{"formula": "samarium oxide bromide", "sg": "P4/nmm, no. 129", "xc": "r2SCAN+rVV10", "O-site Vzz [×10²¹ V/m²]": 0.70, "oxygen electric field gradient (EFG) asymmetry parameter": 0.00, "magnitude of the O quadrupole coupling constant [MHz]": 0.435, "maximum oxygen nuclear quadrupole resonance (NQR) frequency [MHz]": 0.130, "Br-site Vzz [×10²¹ V/m²]": -6.22, "bromine electric field gradient (EFG) asymmetry parameter": 0.00}
{"formula": "Sn4AuIr3La2", "sg": "P-4m2, no. 115", "xc": "r²SCAN", "La-site Vzz [×10²¹ V/m²]": 6.16, "lanthanum electric field gradient (EFG) asymmetry parameter": 0.49, "magnitude of the La quadrupole coupling constant [MHz]": 30.7, "maximum lanthanum nuclear quadrupole resonance (NQR) frequency [MHz]": 6.41}
{"formula": "ZrInF5", "sg": "P21/c, no. 14", "xc": "r²SCAN", "In-site Vzz [×10²¹ V/m²]": -1.83, "indium electric field gradient (EFG) asymmetry parameter": 0.18, "magnitude of the In quadrupole coupling constant [MHz]": 34.2, "maximum indium nuclear quadrupole resonance (NQR) frequency [MHz]": 5.68, "Zr-site Vzz [×10²¹ V/m²]": -6.32, "zirconium electric field gradient (EFG) asymmetry parameter": 0.46}
{"formula": "FeAsS", "sg": "P21/c", "xc": "r²SCAN", "S-site Vzz [×10²¹ V/m²]": -5.37, "sulfur electric field gradient (EFG) asymmetry parameter": 0.56, "magnitude of the S quadrupole coupling constant [MHz]": 9.01, "maximum sulfur nuclear quadrupole resonance (NQR) frequency [MHz]": 4.73}
{"formula": "Sb2SeS2", "sg": "Pnma, no. 62", "xc": "r2SCAN+rVV10", "Se-site Vzz [×10²¹ V/m²]": -35.3, "selenium electric field gradient (EFG) asymmetry parameter": 0.29}
{"formula": "Bi2Y3Te", "sg": "Immm, no. 71", "xc": "r2SCAN+rVV10", "Bi-site Vzz [×10²¹ V/m²]": -2.13, "bismuth electric field gradient (EFG) asymmetry parameter": 0.83, "magnitude of the Bi quadrupole coupling constant [MHz]": 21.7, "maximum bismuth nuclear quadrupole resonance (NQR) frequency [MHz]": 3.41, "Te-site Vzz [×10²¹ V/m²]": 1.96, "tellurium electric field gradient (EFG) asymmetry parameter": 0.43}
{"formula": "BaPdPtO6", "sg": "P312", "xc": "r²SCAN", "Ba-site Vzz [×10²¹ V/m²]": -9.91, "barium electric field gradient (EFG) asymmetry parameter": 0.00, "magnitude of the Ba quadrupole coupling constant [MHz]": 56.6, "maximum barium nuclear quadrupole resonance (NQR) frequency [MHz]": 28.3, "O-site Vzz [×10²¹ V/m²]": -10.3, "oxygen electric field gradient (EFG) asymmetry parameter": 0.56}
{"formula": "PdCs2F4", "sg": "P4/mmm, no. 123", "xc": "r²SCAN", "Cs-site Vzz [×10²¹ V/m²]": 6.32, "cesium electric field gradient (EFG) asymmetry parameter": 0.20, "magnitude of the Cs quadrupole coupling constant [MHz]": 0.524, "maximum cesium nuclear quadrupole resonance (NQR) frequency [MHz]": 0.112, "F-site Vzz [×10²¹ V/m²]": 14.7, "fluorine electric field gradient (EFG) asymmetry parameter": 0.06}
{"formula": "Sc4TcTl3", "sg": "P4/mmm", "xc": "r²SCAN", "Tc-site Vzz [×10²¹ V/m²]": 9.81, "technetium electric field gradient (EFG) asymmetry parameter": 0.00, "magnitude of the Tc quadrupole coupling constant [MHz]": 30.6, "maximum technetium nuclear quadrupole resonance (NQR) frequency [MHz]": 5.10}
{"formula": "NpSr2K3O6", "sg": "C2/m, no. 12", "xc": "r2SCAN+U", "Sr-site Vzz [×10²¹ V/m²]": 8.45, "strontium electric field gradient (EFG) asymmetry parameter": 0.04, "magnitude of the Sr quadrupole coupling constant [MHz]": 62.3, "maximum strontium nuclear quadrupole resonance (NQR) frequency [MHz]": 10.4}
{"formula": "Au2AgSc3", "sg": "P4/mmm, no. 123", "xc": "r²SCAN", "Ag-site Vzz [×10²¹ V/m²]": 2.31, "silver electric field gradient (EFG) asymmetry parameter": 0.00}
{"formula": "Ir2RuMn", "sg": "P4/mmm, no. 123", "xc": "r²SCAN", "Mn-site Vzz [×10²¹ V/m²]": -0.48, "manganese electric field gradient (EFG) asymmetry parameter": 0.00, "magnitude of the Mn quadrupole coupling constant [MHz]": 3.84, "maximum manganese nuclear quadrupole resonance (NQR) frequency [MHz]": 1.15}
{"formula": "NaSnVCl6", "sg": "P-31c", "xc": "r2SCAN+U+rVV10", "V-site Vzz [×10²¹ V/m²]": 7.29, "vanadium electric field gradient (EFG) asymmetry parameter": 0.00, "magnitude of the V quadrupole coupling constant [MHz]": 9.17, "maximum vanadium nuclear quadrupole resonance (NQR) frequency [MHz]": 1.96, "Cl-site Vzz [×10²¹ V/m²]": 11.0, "chlorine electric field gradient (EFG) asymmetry parameter": 0.43}
{"formula": "Al4Ga2Ag3", "sg": "P-1, no. 2", "xc": "r²SCAN", "Ga-site Vzz [×10²¹ V/m²]": -2.55, "gallium electric field gradient (EFG) asymmetry parameter": 0.78, "magnitude of the Ga quadrupole coupling constant [MHz]": 10.5, "maximum gallium nuclear quadrupole resonance (NQR) frequency [MHz]": 5.78}
{"formula": "Au2AgPtSr8", "sg": "P2/m, no. 10", "xc": "r²SCAN", "Ag-site Vzz [×10²¹ V/m²]": 0.96, "silver electric field gradient (EFG) asymmetry parameter": 0.88}
{"formula": "In3IrLa8", "sg": "P63mc, no. 186", "xc": "r²SCAN", "In-site Vzz [×10²¹ V/m²]": -4.15, "indium electric field gradient (EFG) asymmetry parameter": 0.43, "magnitude of the In quadrupole coupling constant [MHz]": 77.4, "maximum indium nuclear quadrupole resonance (NQR) frequency [MHz]": 12.7}
{"formula": "dicesium sodium hexacyanocobaltate", "sg": "P21/c, no. 14", "xc": "r²SCAN", "Cs-site Vzz [×10²¹ V/m²]": -2.55, "cesium electric field gradient (EFG) asymmetry parameter": 0.94, "magnitude of the Cs quadrupole coupling constant [MHz]": 0.211, "maximum cesium nuclear quadrupole resonance (NQR) frequency [MHz]": 0.041, "Na-site Vzz [×10²¹ V/m²]": -0.172, "sodium electric field gradient (EFG) asymmetry parameter": 0.51}
{"formula": "ScCu2Te3", "sg": "P21/m, no. 11", "xc": "r2SCAN+rVV10", "Sc-site Vzz [×10²¹ V/m²]": 0.28, "scandium electric field gradient (EFG) asymmetry parameter": 0.77, "magnitude of the Sc quadrupole coupling constant [MHz]": 1.46, "maximum scandium nuclear quadrupole resonance (NQR) frequency [MHz]": 0.293}
{"formula": "TiV5C3", "sg": "C2/m", "xc": "r²SCAN", "Ti-site Vzz [×10²¹ V/m²]": 7.80, "titanium electric field gradient (EFG) asymmetry parameter": 0.89, "magnitude of the Ti quadrupole coupling constant [MHz]": 46.6, "maximum titanium nuclear quadrupole resonance (NQR) frequency [MHz]": 9.14}
{"formula": "In3Ti3Hf", "sg": "P63/m, no. 176", "xc": "r²SCAN", "Hf-site Vzz [×10²¹ V/m²]": 17.0, "hafnium electric field gradient (EFG) asymmetry parameter": 0.09, "magnitude of the Hf quadrupole coupling constant [MHz]": 1386, "maximum hafnium nuclear quadrupole resonance (NQR) frequency [MHz]": 297, "Ti-site Vzz [×10²¹ V/m²]": 2.76, "titanium electric field gradient (EFG) asymmetry parameter": 0.61}
{"formula": "LaSr8", "sg": "I4/mmm, no. 139", "xc": "r²SCAN", "La-site Vzz [×10²¹ V/m²]": -1.33, "lanthanum electric field gradient (EFG) asymmetry parameter": 0.00, "magnitude of the La quadrupole coupling constant [MHz]": 6.63, "maximum lanthanum nuclear quadrupole resonance (NQR) frequency [MHz]": 1.42}
{"formula": "RuCoLaB2", "sg": "I-4m2, no. 119", "xc": "r²SCAN", "La-site Vzz [×10²¹ V/m²]": -23.8, "lanthanum electric field gradient (EFG) asymmetry parameter": 0.00, "magnitude of the La quadrupole coupling constant [MHz]": 119, "maximum lanthanum nuclear quadrupole resonance (NQR) frequency [MHz]": 25.4, "Co-site Vzz [×10²¹ V/m²]": 3.96, "cobalt electric field gradient (EFG) asymmetry parameter": 0.00}
{"formula": "Zn4AuLa2Ge3", "sg": "P-4m2, no. 115", "xc": "r²SCAN", "La-site Vzz [×10²¹ V/m²]": -5.39, "lanthanum electric field gradient (EFG) asymmetry parameter": 0.49, "magnitude of the La quadrupole coupling constant [MHz]": 26.9, "maximum lanthanum nuclear quadrupole resonance (NQR) frequency [MHz]": 5.61}
{"formula": "Ti6PdMgS12", "sg": "C2/m, no. 12", "xc": "r²SCAN", "Mg-site Vzz [×10²¹ V/m²]": -0.65, "magnesium electric field gradient (EFG) asymmetry parameter": 0.21, "magnitude of the Mg quadrupole coupling constant [MHz]": 3.11, "maximum magnesium nuclear quadrupole resonance (NQR) frequency [MHz]": 0.924}